Simulation summary

We ran HSE06 hybrid DFT on a neutral Pd vacancy (site 1 of 2) in Pd2Ni12Ge7 (P-6) (42-atom cell) and found that its DOS within ~0.4 eV of E$_{F}$ is 0.267 states/eV per atom.

We ran r2SCAN+rVV10 on anticotunnite magnesium silicide (+1.6% [001] uniaxial strain) and found that its DOS within ~0.4 eV of E$_{F}$ is 0.175 states/eV per atom.

We ran SCAN on V3Se2S2 (Cm) (remark: doubtful: the cells may be in different spin or electronic states, so their differences needn't come from the stated change) and found that its DOS within ~0.4 eV of E$_{F}$ is 0.384 states/eV per atom, its spin polarisation of the electronic states near the Fermi level is 29.91 % and its largest local spin magnetic moment μ$_{spin}$ is 1.972 Bohr magnetons.

We ran GGA-PBEsol on a neutral missing O atom (next to 1 Cu) in Ba$_{2}$CuO$_{4}$ (I4/mmm) (35 atoms per supercell) (remark: doubtful: the average over energy may be far from the value at the Fermi level itself, and can even change the other way) and found that its DOS within ~0.4 eV of E$_{F}$ is 0.426 states/eV per atom.

When Hf$_{6}$Zn$_{4}$InPb (I4/mmm) is calculated with r2SCAN+rVV10+SOC, the DOS within ~0.4 eV of E$_{F}$ is 0.668 states/eV per atom.

We ran DFT-LDA on substitutional Ta on the Y site (site 2 of 2) in Y$_{3}$Zn$_{2}$Ga$_{4}$ (C2/m) (sublattice concentration 1/9) and found that its DOS within ~0.4 eV of E$_{F}$ is 0.470 states/eV per atom.

When substitutional Cd on the Mg site (next to 3 Ca, 1 Mg and 12 Zn) in CaMg$_{3}$Zn$_{8}$ (Cm) (sublattice concentration 1/9) is calculated with HISS, the DOS within ~0.4 eV of E$_{F}$ is 0.251 states/eV per atom.

We ran LAK on TaPt4S6Se4 (P3m1) and found that its DOS within ~0.4 eV of E$_{F}$ is 0.179 states/eV per atom.

We ran r2SCAN meta-GGA on V$_{11}$Ni (Immm) and found that its DOS within ~0.4 eV of E$_{F}$ is 1.181 states/eV per atom, its isotropic shear modulus μ (Hill approximation) is 47.07 GPa, its Hill-averaged Young's modulus is 130.8 GPa, its Poisson's ratio from the Hill-averaged bulk and shear moduli is 0.390, its polycrystalline longitudinal elastic wave velocity v$_{l}$ is 6.276 km s⁻¹ and its speed of sound (shear waves, polycrystal) is 2.667 km s⁻¹.

When HfNi$_{2}$Si$_{2}$ (I4/mmm) is calculated with r2SCAN meta-GGA, the DOS within ~0.4 eV of E$_{F}$ is 0.519 states/eV per atom.

When Sn substituting for Si in Ti3SiN2 (P63/mmc) (1 in 8) is calculated with HISS, the DOS within ~0.4 eV of E$_{F}$ is 0.276 states/eV per atom.

We ran GGA-PBEsol on a neutral Si-on-Ti antisite defect (site 1 of 2) in Ti$_{2}$VSi$_{3}$ (Amm2) (36 atoms per supercell) and found that its DOS within ~0.4 eV of E$_{F}$ is 0.632 states/eV per atom.

When Ba$_{2}$Ag$_{3}$Al$_{4}$Sn (C222) is calculated with MS1, the DOS within ~0.4 eV of E$_{F}$ is 0.525 states/eV per atom.

We ran r2SCAN meta-GGA on Ti$_{3}$GaC$_{2}$ MAX phase and found that its DOS within ~0.4 eV of E$_{F}$ is 0.277 states/eV per atom.

When Sr$_{3}$Ca$_{3}$Pt$_{3}$Ag$_{2}$Au (C2) (+2.4% (100) biaxial strain, out-of-plane dimension fixed) is calculated with HSE06 hybrid DFT, the DOS within ~0.4 eV of E$_{F}$ is 0.346 states/eV per atom, the E$_{strained}$ − E$_{unstrained}$ is 10.05 meV per atom and the average in-plane stress (tensile positive) is 2.334 GPa.

We ran r2SCAN+SOC on CaIn$_{3}$ (P6$_{3}$/mmc) and found that its DOS within ~0.4 eV of E$_{F}$ is 0.475 states/eV per atom.

We ran optPBE-vdW on the neutral H interstitial in Ta$_{8}$W (I4/mmm) (27 atoms per supercell) and found that its DOS within ~0.4 eV of E$_{F}$ is 1.125 states/eV per atom.

When LaY$_{3}$Zn$_{3}$Ga (R3m) (ordered R3m structure with 25% unlike-atom pairs) is calculated with HSE06 hybrid DFT, the DOS within ~0.4 eV of E$_{F}$ is 0.639 states/eV per atom.

We ran MS2 on LaTeO (Cmce) and found that its DOS within ~0.4 eV of E$_{F}$ is 0.191 states/eV per atom.

We ran SOGGA11 on TaTiVZrS$_{8}$ (P2/m) and found that its DOS within ~0.4 eV of E$_{F}$ is 0.392 states/eV per atom, its spin polarisation of the electronic states near the Fermi level is 38.18 % and its largest local spin magnetic moment μ$_{spin}$ is 1.355 Bohr magnetons.

When Ti$_{5}$CrSe$_{6}$ (P$\bar{3}$1m) is calculated with PBEsol+SOC, the DOS within ~0.4 eV of E$_{F}$ is 0.782 states/eV per atom, the largest local spin magnetic moment μ$_{spin}$ is 2.667 Bohr magnetons and the highest atom-resolved orbital moment m$_{L}$ in absolute value is 0.013 Bohr magnetons.

We ran r2SCAN meta-GGA on NbSnSi₆C₄Ge₄ (Amm2) and found that its DOS within ~0.4 eV of E$_{F}$ is 0.335 states/eV per atom.

When V$_{4}$PdPt (P2/m) is calculated with r2SCAN meta-GGA, the DOS within ~0.4 eV of E$_{F}$ is 0.997 states/eV per atom and the maximum zone-centre phonon frequency ω$_{max}$ of the modelled cell is 306.1 1/cm.

When NbSn2 (Fddd) (at 1 GPa) is calculated with r2SCAN meta-GGA, the DOS within ~0.4 eV of E$_{F}$ is 0.491 states/eV per atom.

We ran r2SCAN meta-GGA on Se substituting for S (site 1 of 2) in BaTi4S8 (R-3m) (12.5% Se) and found that its DOS within ~0.4 eV of E$_{F}$ is 0.542 states/eV per atom.

We ran GGA-PBEsol on Ga$_{5}$Sb$_{2}$AsTe$_{3}$ (Pmm2) (same cell size and shape as Ga$_{5}$Sb$_{2}$AsSe$_{3}$) and found that its DOS within ~0.4 eV of E$_{F}$ is 0.073 states/eV per atom.

We ran optB88-vdW on Sc3IrRhSn (I4/mmm) and found that its DOS within ~0.4 eV of E$_{F}$ is 0.536 states/eV per atom.

When AlIn$_{3}$N$_{3}$As (Pm) is calculated with r2SCAN+rVV10, the DOS within ~0.4 eV of E$_{F}$ is 0.076 states/eV per atom.

We ran GGA-PBEsol on ZrSc2Al9 (P-3m1) and found that its DOS within ~0.4 eV of E$_{F}$ is 0.342 states/eV per atom, its isotropic shear modulus μ (Hill approximation) is 73.26 GPa, its Hill-averaged Young's modulus is 175.9 GPa, its maximum zone-centre phonon frequency ω$_{max}$ of the modelled cell is 337.7 1/cm, its Poisson's ratio from the Hill-averaged bulk and shear moduli is 0.201 and its polycrystalline longitudinal elastic wave velocity v$_{l}$ is 7.504 km s⁻¹.

We ran GGA-PBEsol on substitutional Sb on the Bi site (next to 4 Bi and 8 Th) in ThBi (Imma) (sublattice concentration 1/16) and found that its DOS within ~0.4 eV of E$_{F}$ is 0.986 states/eV per atom.

When a neutral La vacancy in La2Ag4ZnGa3 (P-4m2) (30-atom cell) is calculated with BLYP, the DOS within ~0.4 eV of E$_{F}$ is 0.635 states/eV per atom.

We ran HSE06 hybrid DFT on a neutral As-on-Se antisite defect (site 1 of 2) in Y$_{4}$SbAsSe$_{2}$ (P2/m) (32 atoms per supercell) and found that its DOS within ~0.4 eV of E$_{F}$ is 0.274 states/eV per atom.